Calculated properties

formula; space group; functional; compression modulus [GPa]
Ti4FeRu; Amm2; r2SCAN; 144